Simulation summary

GGA-PBEsol gives V7Cu (space group I4/mmm) a unit cell volume of 204.5 Å³, a number of atoms in the cell of 16 and a volume per atom of 12.78 Å³.